According to r²SCAN, Mn2FeN3 [I4/mmm] has a unit cell volume (12 atoms) of 110.0 Å³ and a volume per atom of 9.170 Å³.

At the HSEsol level, IrSn2 [Fm-3m, No. 225] shows a unit cell volume of 249.2 Å³ and a number of atoms in the cell of 12.